Computed values

Within r²SCAN, LBO (lithium triborate) (at 300 K) is found to have a size of cubic forces relative to harmonic forces in per cent for classical thermal motion of 12, a 100 × τ_4ph⁻¹/τ_total⁻¹ for heat-carrying modes of 9 and a Wigner coherence term as a percentage of total κ_L of 11.

MgSbAsO6 in P-31c (at 300 K) was studied in r²SCAN, where its size of cubic forces relative to harmonic forces in per cent for classical thermal motion equals 11, its 100 × τ_4ph⁻¹/τ_total⁻¹ for heat-carrying modes equals 3 and its Wigner coherence term as a percentage of total κ_L equals 3.